DFT results

As₂Ba₃S₈ in P3̄m1
functional: HSE06 hybrid DFT
theoretical band gap: 2.2 eV

AgZn7Al12 in R-3
functional: r2SCAN meta-GGA
bulk modulus: 79 GPa

ZrSi(010) on a Sb(0001) substrate
functional: r2SCAN+rVV10
work of separation: 0.90 J/m²
shortest distance across: 2.70 Å
contact potential: 0.28 eV

zinc-blende CdTe in F-43m, Fe on Cd's site
functional: r2SCAN+rVV10 with HSE06 band edges
emission width at 300 K (electron capture at charge +1): 0.21 eV

MgCl₂·H₂O in Pnma
functional: r2SCAN+rVV10
distance to the next valence band: 0.00 eV

AsGa₂InP₂ in I4̄m2
functional: GFN1-xTB (tight binding)
bulk modulus: 70 GPa

Ga₂In₂La in I4/mmm
functional: r2SCAN meta-GGA
quadrupole coupling size (In): 118 MHz
highest NQR line (In): 19.6 MHz
field gradient Vzz (Ga): 1.64 ×10²¹ V/m²
field gradient's asymmetry (Ga): 0.00
quadrupole coupling size (Ga): 6.77 MHz
highest NQR line (Ga): 3.39 MHz

Ba3Si2P4 in C2/c, holes
functional: r2SCAN + SOC
remark: The undoped crystal's own electrons and holes change the coefficient by 10 μV/K or more up to 10¹⁹ per cm³ at 900 K, and the second set's often at heavier doping and lower temperature too. Those values, of which some even have their sign reversed, hang on the gap, and on giving electrons and holes the same relaxation time. r2SCAN usually makes a gap too narrow. HSE06 gives these bands a gap of 1.24 eV
Seebeck coefficient at 900 K (doping 1e+18 per cm³): -45 μV/K
Seebeck coefficient at 900 K (doping 1e+19 per cm³): 488 μV/K
Seebeck coefficient at 900 K (doping 1e+20 per cm³): 319 μV/K
Seebeck coefficient at 900 K (doping 1e+21 per cm³): 130 μV/K

substitutional Sb on the N site at the AlN/GaN(0001) interface, 2.85×10¹⁴ per cm²
functional: HSE06 hybrid DFT
energy relative to the main interface site (in place of N, in the interior of GaN): 0.00 eV
energy relative to the main interface site (in place of N, in the fourth atomic layer of GaN): 0.00 eV
energy relative to the main interface site (in place of N, in the second atomic layer of GaN): 0.00 eV
energy relative to the main interface site (in place of N, in the interior of AlN): 1.85 eV

Cd7PbS7Se in R3m
functional: SevenNet-l3i5 (machine-learned potential)
formation energy: -0.6 eV/atom

rock salt tin monotelluride in Fm3̄m, (100) face
functional: r2SCAN+rVV10
surface energy: 0.3 J/m2

Ba₂O₅S in C2/m
functional: HSE06 hybrid DFT
theoretical least direct gap: 4.98 eV
theoretical band gap with spin-orbit coupling: 4.95 eV